Within r2SCAN+rVV10, triclinic C12H17Cl2NO4 in P-1 is found to have an electrons per atom (filled shells, N 2p) of 3.3, a band centre from the valence band top (filled shells, N 2p) of -7.52 eV, an electrons per atom (filled shells, Cl 3p) of 5.1 and a band centre from the valence band top (filled shells, Cl 3p) of -3.53 eV.
Within r2SCAN+rVV10, orthorhombic Ca2SiSe4 in Ama2 is found to have an electrons per atom (filled shells, Si 3p) of 2.3, an electrons per atom (filled shells, Se 4p) of 4.9 and a band centre from the valence band top (filled shells, Se 4p) of -1.98 eV.
monoclinic C14H10CoN6O4 in Cc was studied in r2SCAN+rVV10, where its electrons per atom (filled shells, N 2p) equals 3.2, its band centre from the valence band top (filled shells, N 2p) equals -5.93 eV, its electrons per atom (filled shells, H 1s) equals 0.6 and its band centre from the valence band top (filled shells, H 1s) equals -6.76 eV.
Within r2SCAN meta-GGA, hexagonal Y3Mg3RhPdCu in P-6 is found to have an electrons per atom (filled shells, Y 4d) of 2.2, a band centre from the Fermi level (filled shells, Y 4d) of -2.00 eV, an electrons per atom (filled shells, Rh 4d) of 8.6, a band centre from the Fermi level (filled shells, Rh 4d) of -2.42 eV, an electrons per atom (filled shells, Pd 4d) of 9.4 and a band centre from the Fermi level (filled shells, Pd 4d) of -3.36 eV.
triclinic Ni2Ti3V(PO4)6 in P1 was studied in r2SCAN+U, where its electrons per atom (filled shells, P 3p) equals 1.0, its band centre from the valence band top (filled shells, P 3p) equals -7.84 eV, its electrons per atom (filled shells, O 2p) equals 5.0 and its band centre from the valence band top (filled shells, O 2p) equals -5.60 eV.
tetragonal Sr2AgAl4Ge3 in P-4m2 was studied in r2SCAN meta-GGA, where its electrons per atom (filled shells, Ge 4p) equals 3.2 and its band centre from the Fermi level (filled shells, Ge 4p) equals -3.80 eV.
Within r2SCAN meta-GGA, cubic K4NaZn3F12 in Im-3m is found to have an electrons per atom (filled shells, K 3p) of 6.0, a band centre from the Fermi level (filled shells, K 3p) of -10.44 eV, an electrons per atom (filled shells, Zn 3d) of 9.8, a band centre from the Fermi level (filled shells, Zn 3d) of -3.88 eV, an electrons per atom (filled shells, F 2p) of 5.8 and a band centre from the Fermi level (filled shells, F 2p) of -2.26 eV.
Sc4CoRu2In in R-3m was studied in r2SCAN meta-GGA, where its electrons per atom (filled shells, Sc 3d) equals 1.8, its band centre from the Fermi level (filled shells, Sc 3d) equals -1.87 eV, its electrons per atom (filled shells, Co 3d) equals 7.9, its band centre from the Fermi level (filled shells, Co 3d) equals -1.86 eV, its electrons per atom (filled shells, Ru 4d) equals 7.5 and its band centre from the Fermi level (filled shells, Ru 4d) equals -1.95 eV.
tetragonal La2Pd3Ga4Si in P-4m2 was studied in r2SCAN meta-GGA, where its electrons per atom (filled shells, Ga 4s) equals 1.1, its band centre from the Fermi level (filled shells, Ga 4s) equals -6.53 eV, its electrons per atom (filled shells, Ga 4p) equals 2.1, its band centre from the Fermi level (filled shells, Ga 4p) equals -2.86 eV, its electrons per atom (filled shells, Si 3p) equals 2.7 and its band centre from the Fermi level (filled shells, Si 3p) equals -3.63 eV.
CaSbTe2 in P4/mmm was studied in r2SCAN+rVV10, where its electrons per atom (filled shells, Sb 5s) equals 1.9, its band centre from the Fermi level (filled shells, Sb 5s) equals -9.19 eV, its electrons per atom (filled shells, Sb 5p) equals 3.0, its band centre from the Fermi level (filled shells, Sb 5p) equals -3.27 eV, its electrons per atom (filled shells, Te 5s) equals 1.9 and its band centre from the Fermi level (filled shells, Te 5s) equals -11.75 eV.
Within r2SCAN+rVV10, GdSbI6 in C2 is found to have an electrons per atom (filled shells, Gd 5d) of 1.8, an electrons per atom (filled shells, Gd 4f) of 7.1, a band centre from the valence band top (filled shells, Gd 4f) of -4.81 eV, an electrons per atom (filled shells, Sb 5s) of 2.0, a band centre from the valence band top (filled shells, Sb 5s) of -8.03 eV and an electrons per atom (filled shells, Sb 5p) of 2.4.
Within r2SCAN+rVV10, C10H18N2O6 in P21 is found to have an electrons per atom (filled shells, N 2p) of 4.0 and a band centre from the valence band top (filled shells, N 2p) of -6.74 eV.
Within r2SCAN meta-GGA, hexagonal Ag3Au3In in P6_3/m is found to have an electrons per atom (filled shells, Ag 4d) of 9.8, a band centre from the Fermi level (filled shells, Ag 4d) of -5.00 eV, an electrons per atom (filled shells, Au 5d) of 9.8, a band centre from the Fermi level (filled shells, Au 5d) of -4.38 eV, an electrons per atom (filled shells, In 5s) of 1.4 and a band centre from the Fermi level (filled shells, In 5s) of -6.17 eV.
Within r2SCAN meta-GGA, Rb3CrH6 in Fm-3m is found to have an electrons per atom (filled shells, Rb 4p) of 6.0, a band centre from the valence band top (filled shells, Rb 4p) of -10.73 eV, an electrons per atom (filled shells, Cr 3d) of 4.8, a band centre from the valence band top (filled shells, Cr 3d) of -0.60 eV, an electrons per atom (filled shells, H 1s) of 1.4 and a band centre from the valence band top (filled shells, H 1s) of -1.59 eV.
Within r2SCAN meta-GGA, tetragonal Ba2Pt3AuIn4 in P-4m2 is found to have an electrons per atom (filled shells, In 5s) of 1.4, a band centre from the Fermi level (filled shells, In 5s) of -5.57 eV, an electrons per atom (filled shells, In 5p) of 2.2 and a band centre from the Fermi level (filled shells, In 5p) of -2.93 eV.
Within r2SCAN meta-GGA, monoclinic Ni4In3Ga2 in C2/m is found to have an electrons per atom (filled shells, Ga 4s) of 1.2, a band centre from the Fermi level (filled shells, Ga 4s) of -6.75 eV, an electrons per atom (filled shells, Ga 4p) of 2.3 and a band centre from the Fermi level (filled shells, Ga 4p) of -4.00 eV.
CsNbB2O6 in Pmn21 was studied in r2SCAN meta-GGA, where its electrons per atom (filled shells, O 2p) equals 4.9 and its band centre from the valence band top (filled shells, O 2p) equals -2.54 eV.
triclinic NiFe2Ti3(PO4)6 in P1 was studied in r2SCAN+U, where its electrons per atom (filled shells, Ni 3d) equals 8.2, its band centre from the valence band top (filled shells, Ni 3d) equals -2.55 eV, its electrons per atom (filled shells, Fe 3d) equals 6.1, its band centre from the valence band top (filled shells, Fe 3d) equals -3.55 eV, its electrons per atom (filled shells, Ti 3d) equals 1.9 and its band centre from the valence band top (filled shells, Ti 3d) equals -5.35 eV.
tetragonal ZrNiRhZn in I-4m2 was studied in r2SCAN meta-GGA, where its electrons per atom (filled shells, Zn 3d) equals 9.9 and its band centre from the Fermi level (filled shells, Zn 3d) equals -7.35 eV.
orthorhombic PaFeSi2 in Pnma was studied in r2SCAN meta-GGA, where its electrons per atom (filled shells, Si 3p) equals 2.6 and its band centre from the Fermi level (filled shells, Si 3p) equals -3.64 eV.
Within r2SCAN meta-GGA, orthorhombic KMgCl3 is found to have an electrons per atom (filled shells, K 3p) of 6.0, a band centre from the valence band top (filled shells, K 3p) of -11.13 eV, an electrons per atom (filled shells, Cl 3p) of 5.8 and a band centre from the valence band top (filled shells, Cl 3p) of -1.24 eV.
rhombohedral Ba2PdAl in R3m was studied in r2SCAN+rVV10, where its electrons per atom (filled shells, Ba 5p) equals 6.0, its band centre from the Fermi level (filled shells, Ba 5p) equals -14.25 eV, its electrons per atom (filled shells, Pd 4d) equals 9.5, its band centre from the Fermi level (filled shells, Pd 4d) equals -3.23 eV, its electrons per atom (filled shells, Al 3p) equals 2.6 and its band centre from the Fermi level (filled shells, Al 3p) equals -1.87 eV.
Within r2SCAN meta-GGA, Ag2CuInF6 in P21/c is found to have an electrons per atom (filled shells, Ag 4d) of 10, a band centre from the Fermi level (filled shells, Ag 4d) of -3.15 eV, an electrons per atom (filled shells, Cu 3d) of 9.6, a band centre from the Fermi level (filled shells, Cu 3d) of -0.98 eV, an electrons per atom (filled shells, In 5s) of 0.5 and a band centre from the Fermi level (filled shells, In 5s) of -7.99 eV.
orthorhombic YNiRh2Si2 in Imma was studied in r2SCAN meta-GGA, where its electrons per atom (filled shells, Si 3p) equals 2.8 and its band centre from the Fermi level (filled shells, Si 3p) equals -4.52 eV.
Within r2SCAN meta-GGA, Ba2CdUO6 in Fm-3m is found to have an electrons per atom (filled shells, Ba 5p) of 5.9, a band centre from the valence band top (filled shells, Ba 5p) of -11.68 eV, an electrons per atom (filled shells, Cd 4d) of 9.9, a band centre from the valence band top (filled shells, Cd 4d) of -6.47 eV, an electrons per atom (filled shells, U 6d) of 1.9 and a band centre from the valence band top (filled shells, U 6d) of -3.35 eV.
Within r2SCAN meta-GGA, PrMn2Ge2 in I4/mmm is found to have an electrons per atom (filled shells, Pr 5d) of 2.3, a band centre from the Fermi level (filled shells, Pr 5d) of -2.59 eV, an electrons per atom (filled shells, Mn 3d) of 5.6, a band centre from the Fermi level (filled shells, Mn 3d) of -3.17 eV, an electrons per atom (filled shells, Ge 4s) of 1.4 and a band centre from the Fermi level (filled shells, Ge 4s) of -9.12 eV.
hexagonal CaHgPb in P6_3/mmc was studied in r2SCAN meta-GGA, where its electrons per atom (filled shells, Hg 5d) equals 9.9, its band centre from the Fermi level (filled shells, Hg 5d) equals -7.94 eV, its electrons per atom (filled shells, Pb 6s) equals 1.8, its band centre from the Fermi level (filled shells, Pb 6s) equals -9.04 eV, its electrons per atom (filled shells, Pb 6p) equals 3.9 and its band centre from the Fermi level (filled shells, Pb 6p) equals -2.31 eV.
Ni2IrSn4 in R-3m was studied in r2SCAN meta-GGA, where its electrons per atom (filled shells, Ir 5d) equals 8.2, its band centre from the Fermi level (filled shells, Ir 5d) equals -2.61 eV, its electrons per atom (filled shells, Ni 3d) equals 8.9, its band centre from the Fermi level (filled shells, Ni 3d) equals -2.00 eV, its electrons per atom (filled shells, Sn 5s) equals 1.5 and its band centre from the Fermi level (filled shells, Sn 5s) equals -7.57 eV.
tetragonal Mn2PtGa in P4/mmm was studied in r2SCAN meta-GGA, where its electrons per atom (filled shells, Ga 4p) equals 2.7 and its band centre from the Fermi level (filled shells, Ga 4p) equals -3.85 eV.
Within r2SCAN meta-GGA, rhombohedral ScMg8Pt6 in R-3 is found to have an electrons per atom (filled shells, Sc 3d) of 1.9, a band centre from the Fermi level (filled shells, Sc 3d) of -2.89 eV, an electrons per atom (filled shells, Pt 5d) of 9.4 and a band centre from the Fermi level (filled shells, Pt 5d) of -3.27 eV.
Within r2SCAN meta-GGA, hexagonal URuSb in P-62m is found to have an electrons per atom (filled shells, U 6d) of 2.7, a band centre from the Fermi level (filled shells, U 6d) of -2.98 eV, an electrons per atom (filled shells, U 5f) of 2.9, a band centre from the Fermi level (filled shells, U 5f) of -0.79 eV, an electrons per atom (filled shells, Ru 4d) of 7.4 and a band centre from the Fermi level (filled shells, Ru 4d) of -2.40 eV.
Within r2SCAN+U+rVV10, triclinic MnPO3F·2H2O in P-1 is found to have an electrons per atom (filled shells, O 2p) of 5.1, a band centre from the valence band top (filled shells, O 2p) of -4.41 eV, an electrons per atom (filled shells, F 2p) of 5.5 and a band centre from the valence band top (filled shells, F 2p) of -6.36 eV.